Calculations on orthorhombic Sc$_{3}$Pt$_{4}$Ge$_{4}$ (Immm) with r2SCAN yield a cell volume (Z = 2) of 377.3 Å³.
With r2SCAN, we obtain for cubic IrSi$_{2}$ (Fm-3m) a cell volume of 182.9 Å³, a number of formula units Z of 4 and a volume per atom of 15.24 Å³.
Calculations on trigonal Eu$_{2}$H$_{3}$I (P-3m1) with HSE06 yield a cell volume (6 atoms) of 114.4 Å³.
Calculations on Pb3Hg2S4Se (I-4m2) with r2SCAN yield a cell volume of 647.8 Å³ and a number of formula units Z of 2.
With MACE-MPA-0 (machine-learned potential), we obtain for hexagonal CoRu (P6$_{3}$/mmc) a cell volume (Z = 2) of 50.09 Å³.
Calculations on VMo5Al2 (P-4m2) with SOGGA11 yield a cell volume (Z = 1) of 119.9 Å³ and a volume per atom of 14.99 Å³.
With r2SCAN, we obtain for monoclinic WP$_{2}$ (C2/m) a cell volume of 176.3 Å³ and a number of formula units Z of 4.
Calculations on hexagonal YScGa (P-62m) with r2SCAN yield a cell volume of 215.3 Å³ and a number of atoms in the cell of 9.
With r2SCAN, we obtain for orthorhombic ScTiRu$_{4}$Al$_{4}$ (Cmmm) a cell volume of 288.2 Å³ and a number of formula units Z of 2.
Calculations on triclinic ordered Ag$_{2}$CdSiSe$_{0.5}$S$_{0.5}$Te$_{3}$ (P1) with r2SCAN yield a cell volume of 472.0 Å³ and a number of atoms in the cell of 16.
Calculations on monoclinic LuTiO$_{3}$ (Cc) with r2SCAN yield a cell volume of 727.2 Å³ and a number of atoms in the cell of 60.
With HSE06, we obtain for trigonal RuCu$_{3}$Al$_{6}$ (P3m1) a cell volume of 150.1 Å³, a number of atoms in the cell of 10 and a volume per atom of 15.01 Å³.
Calculations on cubic Cu$_{2}$S (Pn-3m) with HSE06 yield a cell volume (Z = 2) of 123.1 Å³.
With PBEsol, we obtain for orthorhombic ordered CaSn$_{0.75}$Ge$_{0.25}$ (Pmm2) a cell volume (8 atoms) of 224.3 Å³.
With r2SCAN, we obtain for monoclinic MgHgP$_{2}$O$_{7}$ (C2) a cell volume of 256.5 Å³, a number of formula units Z of 2 and a volume per atom of 11.66 Å³.
Calculations on Cs2PbCl2At2 (I4/mmm) with HSE06 yield a cell volume of 651.6 Å³ and a number of formula units Z of 2.
With r²SCAN+rVV10, we obtain for Y2O2Te (I4/mmm) a cell volume (10 atoms) of 189.5 Å³.
With r²SCAN+rVV10, we obtain for rhombohedral BaNiCl$_{6}$ (R-3m) a cell volume (hexagonal axes, 24 atoms) of 567.7 Å³.
Calculations on monoclinic RbCl$_{5}$ (Cm) with r²SCAN+rVV10 yield a cell volume (Z = 2) of 361.8 Å³.
Calculations on tetragonal SnZn$_{2}$O$_{3}$ (I-4m2) with PBEsol yield a cell volume (Z = 2) of 166.4 Å³.
Calculations on monoclinic BaTi$_{2}$Se$_{5}$ (P2$_{1}$/m) with r²SCAN+rVV10 yield a cell volume of 1584 Å³ and a number of formula units Z of 8.
With WC, we obtain for perovskite CdCsF3 a cell volume (5 atoms) of 87.09 Å³.
With r2SCAN, we obtain for trigonal CGe$_{13}$Si$_{2}$ (P3m1) a cell volume of 337.8 Å³ and a number of atoms in the cell of 16.
With PBEsol, we obtain for VW3 (Immm) a cell volume (Z = 2) of 120.2 Å³ and a volume per atom of 15.02 Å³.